Simulation summary

Within r2SCAN, Li2PtP (space group R-3m) is found to have a cell volume V (hexagonal axes, Z = 12) of 709.4 Å³ and a volume per atom of 14.78 Å³.

Within PET-OMAD-S (machine-learned potential), tetragonal BrClPb (space group P4/nmm) is found to have a volume of the unit cell of 171.6 Å³ and a number of formula units Z of 2.

tetragonal Ag$_4$Br$_3$I (space group I$\bar{4}$2m) was studied in PET-OMat-S (machine-learned potential), where its unit cell volume equals 521.9 Å³ and its number of formula units Z equals 2.

orthorhombic BaO$_3$Zn$_2$ (space group Cmc2$_1$) was studied in vdW-DF3-opt2, where its cell volume V (24 atoms) equals 360.0 Å³.

monoclinic BaO$_8$PtV$_2$ (space group C2/m) was studied in r2SCAN, where its unit cell volume (Z = 2) equals 363.6 Å³.

Within MACE-MPA-0 (machine-learned potential), tetragonal GeIn$_4$Ti$_5$ (space group P4/mmm) is found to have a unit cell volume of 183.8 Å³ and a number of atoms in the cell of 10.

Within r2SCAN, Y3Sc2InN6 (space group Cmmm) is found to have a unit cell volume of 320.3 Å³ and a number of formula units Z of 2.

Nb2TaMo3 (space group P2/m) was studied in r2SCAN, where its unit cell volume equals 100.0 Å³ and its number of atoms in the cell equals 6.

Within r2SCAN, Y6Ir2In (space group Immm) is found to have a cell volume V (36 atoms) of 949.3 Å³.

Sr2AuZn4Si3 (space group P-4m2) was studied in r2SCAN, where its conventional cell volume (Z = 1) equals 193.4 Å³ and its volume per atom equals 19.34 Å³.

Within PBEsol, trigonal AlInN$_2$ (space group P3m1) is found to have a volume of the conventional unit cell of 51.45 Å³ and a number of formula units Z of 1.

Within vdW-DF-cx, MgSb2Te4 (space group R-3m) is found to have a volume of the unit cell (hexagonal axes, Z = 3) of 652.3 Å³.

hcp Ni was studied in r2SCAN, where its cell volume (2 atoms) equals 21.13 Å³.

orthorhombic KScTe$_2$ (space group Cmcm) was studied in PET-OMat-S (machine-learned potential), where its volume of the conventional unit cell (16 atoms) equals 529.5 Å³ and its volume per atom equals 33.10 Å³.

Within PBEsol, Ca4BiSeSI (space group I-4m2) is found to have a unit-cell volume (Z = 2) of 455.8 Å³.

Within PBEsol, orthorhombic CrTaW$_2$ (space group Imm2) is found to have a volume of the conventional unit cell of 120.6 Å³ and a number of atoms in the cell of 8.